Computed values

According to r2SCAN shifted to the HSE06 gap, CaLi6Br8 in Fm-3m has a refractive index extrapolated to infinite wavelength of 1.81, a high-frequency relative permittivity of 3.28, a n at 589 nm of 1.85, an Abbe coefficient of 36, a photon energy at which the direct absorption coefficient reaches 1 μm⁻¹ of 6.00 eV and a computed absorption edge offset above E_g of 0.01 eV. At the r²SCAN level, Ga2Si2O7 in P-1 shows a mass per unit volume of 4.22 g cm⁻³, an energy above the lowest-energy combination of other phases of 32 meV/atom and an energy of cohesion of 5.74 eV/atom. According to r²SCAN, CaIn2S4 in Imma has a band gap pressure coefficient of 57.3 meV/GPa, a computed band-gap deformation potential dE_g/d ln V of -3.87 eV, a computed volume deformation potential of the minimum direct band gap of -3.87 eV and a B of 67.5 GPa. At the r²SCAN level, Co4TaTi5 in P4/mmm shows a N_3d(E_F) of Ti in states/(eV·Ti atom) of 0.85, a N_5d(E_F) of Ta in states/(eV·Ta atom) of 0.55 and a N_3d(E_F) of Co in states/(eV·Co atom) of 0.21. According to PBEsol, Pd3Co3Fe in Imm2 (under an applied pressure of 12 GPa) has a total magnetic moment per atom of 1.27 μB per atom. At the r²SCAN level, Sn2Ga2CaSr in P6_3/mmc shows a bare plasma frequency ω_pl of 2.43 eV, a √⟨v_F²⟩ of 4.94 ×10⁵ m/s, a ρ_0λ product of 44.9 ×10⁻¹⁶ Ω m², a min. plasma freq. of 1.93 eV, a maximum plasma frequency of 3.21 eV and a best-axis ρλ of 27.6 ×10⁻¹⁶ Ω m². According to PET-OMAD-S (machine-learned potential), BiTeS in C2/m (uniaxially strained by +3.6% along [010]) has a min. optical phonon freq. at Γ (imag. as negative) of 34.16 1/cm. At the r²SCAN level, Sn4Ir4Sr3 in I-43m shows a shear elastic modulus of 36.5 GPa, a Young's modulus E of 98.1 GPa, a Poisson ratio (ν) of 0.34, a mass per unit volume of 9.37 g cm⁻³, a B of 104 GPa and an elastic anisotropy (universal index) of 0.06. According to r2SCAN+U, Fe2SiO4 (iron(II) orthosilicate) in R-3 has a stiffness coefficient c11 of 286 GPa, a stiffness coefficient c12 of 157 GPa, a stiffness coefficient c13 of 152 GPa, a stiffness coefficient c33 of 311 GPa, a stiffness coefficient c44 of 63.0 GPa and a stiffness coefficient c14 of 3.6 GPa. At the PET-MAD-S 1.6 (machine-learned potential) level, YRbSTe in R3m shows a Voigt–Reuss–Hill shear modulus of 24.84 GPa, an E_Hill of 61.59 GPa, a c11 of 74.18 GPa, a c12 of 19.12 GPa, a c13 of 23.32 GPa and a c33 of 75.13 GPa. According to r²SCAN, PtSc3C in Imma has a near-Fermi-level density of states (DOS, window half-width ≈ 0.4 eV) of 0.788 states/eV per atom. At the HSE06 level, a hydrogen interstitial defect in alpha-tellurium(IV) oxide shows a transition level (+/-) above E_v of 2.97 eV and a transition level (+/-) below E_c of 1.18 eV. At the r²SCAN level, HfTiMo4 in F-43m shows a shear elastic modulus of 69.1 GPa, a Young's modulus E of 186 GPa, a Poisson ratio (ν) of 0.35, a mass per unit volume of 9.71 g cm⁻³, a B of 204 GPa and an elastic anisotropy (universal index) of 0.09. At the r²SCAN level, LaPdZn in Pnma shows a N_5d(E_F) of La in states/(eV·La atom) of 1.22, a N_4f(E_F) of La in states/(eV·La atom) of 0.14, a N_4d(E_F) of Pd in states/(eV·Pd atom) of 0.14 and a N_3d(E_F) of Zn in states/(eV·Zn atom) of 0.008. According to HSE06 + SOC, holes in KH4C2PO6 in P2_1 (remark: The holes are so heavy that they may hop rather than move in bands, which the calculation assumes) has a peak thermoelectric power factor per relaxation time at 300 K of 4.8 ×10¹⁰ W/(m K² s), a peak thermoelectric power factor per relaxation time at 600 K of 4.2 ×10¹⁰ W/(m K² s) and a peak thermoelectric power factor per relaxation time at 900 K of 3.6 ×10¹⁰ W/(m K² s). At the r²SCAN level, Y2ScAlO6 in P21/c shows an energy above the convex hull of 31 meV/atom, an energy of cohesion of 7.02 eV/atom and a mass per unit volume of 5.12 g cm⁻³.